{"formula": "lanthanum copper oxyselenide", "sg": "P4/nmm", "case": "holes", "xc": "r²SCAN+SOC", "Seebeck coefficient (1e+18 cm⁻³ doping, 600 K) [uV/K]": 645, "Seebeck coefficient (1e+19 cm⁻³ doping, 600 K) [uV/K]": 448, "Seebeck coefficient (1e+20 cm⁻³ doping, 600 K) [uV/K]": 260, "Seebeck coefficient (1e+21 cm⁻³ doping, 600 K) [uV/K]": 104}
{"formula": "cesium copper americium selenide (CsCuAm2Se4)", "sg": "Cmcm", "xc": "r²SCAN+rVV10", "magnetic polarization J [T]": 0.62, "spin polarization ratio at the Fermi level [%]": 100}